orthorhombic Zn₂BeO₃ (Imm2, no. 44), interstitial oxygen (Oᵢ) by HSE => (+/0) CTL above the VBM 0.32 eV, (+/0) CTL below the CBM 3.25 eV, (0/-) CTL above the VBM 2.79 eV, (0/-) CTL below the CBM 0.78 eV
FeB-type hafnium monosilicide by PET-MAD-S 1.6 (machine-learned potential) => lowest zone-center optical phonon frequency (negative if imaginary) 107.2 1/cm